First-principles data

With r2SCAN+rVV10, we obtain for Ag4Cl6F (space group C2) a distance between the nearest silver and fluorine atoms of 2.11 Å and a distance between the nearest silver and chlorine atoms of 2.36 Å. Calculations on La2Rh2Ag (space group P4/mbm) with r2SCAN yield a distance between the nearest lanthanum and rhodium atoms of 2.85 Å and a distance between the nearest rhodium and silver atoms of 2.97 Å.